Computed values

[r2SCAN+rVV10] PtFr2Cl6 in Fm-3m: formation energy = -1.56 eV per atom
[r2SCAN] Y6VO12 in R-3 (remark: has imaginary modes; may be too low, without LO-TO splitting): highest phonon frequency = 690 cm-1
[r2SCAN] HfTiN2 in P4/mmm (remark: metallic, and in good metals electrons carry most of the heat): electronic thermal conductivity by Wiedemann Franz at 300 K = 31 W/(m K), bulk over shear modulus = 1.56, longitudinal sound speed = 7.28 km/s, transverse sound speed = 4.28 km/s, mean sound speed = 4.74 km/s, Debye temperature = 642 K, minimum lattice thermal conductivity = 1.8 W/(m K)
[r2SCAN+rVV10 with HSE06 band edges] TmCsS2 in R-3m, antisite Cs on the Tm sublattice, growth conditions giving the lowest defect formation energy (remark: further charges may be stable): formation energy with Fermi level at valence band top (charge -1) = 4.32 eV, formation energy with Fermi level at valence band top (charge -2) = 5.53 eV
[r2SCAN with HSE06 band edges] Ba2MgSi2O7 in P-421m, Ba vacancy, in the growth that favours it most (remark: further charges may be stable): formation energy with Fermi level in mid gap = 1.48 eV
[r2SCAN] V2SrO6 in C2/c: bulk modulus = 29 GPa
[r2SCAN] PtMg2O4 in Cmmm (remark: doubtful): electron effective mass = 0.74 electron masses
[r2SCAN] Zn2NF in Pna21: mean phonon frequency (Zn) = 176 cm-1, mean phonon frequency (N) = 603 cm-1, mean phonon frequency (F) = 211 cm-1
[r2SCAN] CsSmW2O8 in P-3m1: hole mass (in the ab plane) = 5.5 m_e, hole mass (along c) = 5.3 m_e
[r2SCAN] In2Pd9Cr in P4/mmm: volume = 15.6 Å³ per atom
[r2SCAN+U+rVV10 and HSE06] MnSn2(BO3)2 in C2/m: highest polar longitudinal frequency = 1403 cm-1
[LDA] Nb6FeRh in Pm-3: density of states within about 0.2 eV of the Fermi level = 0.773 states/eV per atom
[r2SCAN+rVV10 shifted to the HSE06 gap] CsAg3HfS4 in P-43m: refractive index at long wavelengths = 2.14, electronic permittivity = 4.60, refractive index at 589 nm = 2.24, onset of direct absorption at 1 per μm = 3.23 eV, calculated onset above band gap = 0.86 eV, onset of direct absorption at 10 per μm = 4.31 eV
[r2SCAN] VMnTe3 in P21/m, (10-1) slab: surface energy = 0.20 J/m²
[r2SCAN] glassy Ca60Al30Ga10 (remark: a learned potential made the glass): Kubo-Greenwood resistivity at 300 K = 252 μΩ cm
[r2SCAN] BiLiSe2 in R-3m: mean Bader charge (Li) = 0.91 e, mean Bader charge (Bi) = 1.18 e, mean Bader charge (Se) = -1.04 e
[r2SCAN+U] PuScTlBr6 in P-31c: magnetisation = 0.21 T
[HISS] Ti3Pd2PtIn3 in P-62m, +3.6% uniaxial strain along [0001] (remark: doubtful): volume = 18.2 Å³ per atom
[r2SCAN with HSE06 band edges] PdF4 in Fdd2, S at the F position, Wyckoff site 16b, x = 0.11, y = 0.09, z = 0.78, at equilibrium with the host's decomposition phases (remark: further charges may be stable): formation energy with Fermi level at valence band top (charge +1) = 5.92 eV, formation energy with Fermi level at valence band top (charge 0) = 7.97 eV
[r2SCAN] AcAmZr2O7 in Imma: nearest neighbours (Zr–O) = 2.10 Å, nearest neighbours (Am–O) = 2.26 Å, nearest neighbours (Ac–O) = 2.44 Å
[r2SCAN] Zr6MoPd in I4/mmm: bulk modulus = 112 GPa
[r2SCAN] Ga3Pu(BO3)4 in C2: energy above hull = 9 meV/atom, cohesive energy = 6.07 eV/atom, density = 5.84 g/cm³
[r2SCAN] Ni2VNb in P4/mmm: reflectance (450 nm) = 53 %, reflectance (550 nm) = 57 %, reflectance (633 nm) = 61 %, reflectance (650 nm) = 63 %
[r2SCAN] Ag4BrClF2 in Pmmn: calculated band gap = 0.84 eV